crystal, space group, functional, calculated Eg^G₀W₀ [eV]
β-aluminum titanate, Cmcm, G₀W₀@r²SCAN, 5.73